AsCuLa (P-6m2, no. 187) was studied in LDA, where its cell volume V equals 61.02 Å³, its number of formula units Z equals 1 and its volume per atom equals 20.34 Å³.

Within LDA, ZrNi2Cu3 (P6/mmm) is found to have a volume of the conventional unit cell of 74.56 Å³ and a number of formula units Z of 1.

half-Heusler MgPtSb was studied in r2SCAN, where its conventional cell volume (12 atoms) equals 249.2 Å³.

KO8ScSi2Sr2 (P-3m1, no. 164) was studied in r2SCAN, where its unit-cell volume equals 189.1 Å³ and its number of formula units Z equals 1.

HfMo4Sc (F-43m, no. 216) was studied in HSE06, where its unit cell volume equals 427.6 Å³ and its number of atoms in the cell equals 24.

Mn2Si2Tb (I4/mmm, no. 139) was studied in PBEsol, where its cell volume V equals 152.1 Å³, its number of atoms in the cell equals 10 and its volume per atom equals 15.21 Å³.

wurtzite CdTe was studied in Stillinger-Weber (force field), where its conventional cell volume (Z = 2) equals 135.9 Å³.

CdWF6 (R-3) was studied in PET-OMat-S (machine-learned potential), where its volume of the unit cell (hexagonal axes) equals 637.3 Å³ and its number of formula units Z equals 3.

Within SevenNet-0 (machine-learned potential), Cl2I4K2Re (I4/mmm, no. 139) is found to have a cell volume V (Z = 2) of 677.3 Å³.

AsBeLi (P6_3mc, no. 186) was studied in PBEsol, where its unit cell volume equals 79.12 Å³ and its number of atoms in the cell equals 6.

AgGdTe2 (P3m1) was studied in r2SCAN, where its conventional cell volume (4 atoms) equals 129.2 Å³.

Within r2SCAN, B2O6S (I-42d, no. 122) is found to have a unit-cell volume of 353.9 Å³ and a number of atoms in the cell of 36.

Within r2SCAN, Ba2CaGa (Cmcm, no. 63) is found to have a volume of the unit cell of 701.6 Å³ and a number of atoms in the cell of 16.

Within r2SCAN+U, Fe2ClF5 (C2) is found to have a unit cell volume (16 atoms) of 215.7 Å³ and a volume per atom of 13.48 Å³.

Within WC, Cl3HgNa2 (P-3m1, no. 164) is found to have a volume of the conventional unit cell (6 atoms) of 140.7 Å³.

Within vdW-DF3-opt2, GeSc4Se2Sn (P2/m, no. 10) is found to have a unit cell volume of 171.0 Å³, a number of atoms in the cell of 8 and a volume per atom of 21.38 Å³.

KO2Tl (R-3m, no. 166) was studied in PET-OMAD-S (machine-learned potential), where its unit cell volume (hexagonal axes, Z = 3) equals 186.9 Å³.

Within r2SCAN, InS2Ti (P6_3/mmc, no. 194) is found to have a unit-cell volume of 166.0 Å³ and a number of atoms in the cell of 8.

Within HSE06, FeLiO2 (Pnnm, no. 58) is found to have a unit cell volume of 69.12 Å³ and a number of formula units Z of 2.

Within B3LYP, Bi3CsSe5 (Pnma, no. 62) is found to have a cell volume V of 1287 Å³ and a number of atoms in the cell of 36.

Cl2CrF2K (P4/mmm, no. 123) was studied in PBEsol (remark: not the ground state), where its unit cell volume equals 116.2 Å³ and its number of formula units Z equals 1.

AlCu2GaS4 (I-4, no. 82) was studied in r2SCAN, where its unit-cell volume equals 295.5 Å³ and its number of formula units Z equals 2.

Within r2SCAN+rVV10, Cr2O8Ti (P-3m1, no. 164) is found to have a unit cell volume of 145.8 Å³ and a number of atoms in the cell of 11.

Zn2Cd2SeTe3 (C2) was studied in Stillinger-Weber (force field), where its volume of the unit cell (16 atoms) equals 471.3 Å³ and its volume per atom equals 29.46 Å³.

Within PBE, COSc2 (P-6m2, no. 187) is found to have a unit cell volume of 56.55 Å³ and a number of atoms in the cell of 4.

Within r2SCAN+rVV10, Ge4SeTe3 (Pmc21) is found to have a volume of the unit cell of 420.8 Å³, a number of formula units Z of 2 and a volume per atom of 26.30 Å³.

Within rev-vdW-DF2, InIrO4 (I4_1md, no. 109) is found to have a unit-cell volume of 287.2 Å³ and a number of formula units Z of 4.

Within MACE-MPA-0+D3(BJ) (machine-learned potential), HfS4Sn (Cm, no. 8) is found to have a volume of the unit cell of 262.3 Å³ and a number of formula units Z of 2.

Within rev-vdW-DF2, AlAsSe3 (Cmc2_1, no. 36) is found to have a conventional cell volume of 455.4 Å³ and a number of atoms in the cell of 20.

Within SevenNet-l3i5+D3(BJ) (machine-learned potential), Te-I (remark: doubtful: it relaxed to a cell whose proportions differ from the given one's by over 8%) is found to have a unit cell volume (3 atoms) of 93.25 Å³.

CsI3Pb (Cmcm, no. 63) was studied in PBEsol, where its conventional cell volume equals 887.0 Å³ and its number of atoms in the cell equals 20.

GaPt (Pnma, no. 62) was studied in r2SCAN, where its cell volume equals 133.5 Å³, its number of atoms in the cell equals 8 and its volume per atom equals 16.69 Å³.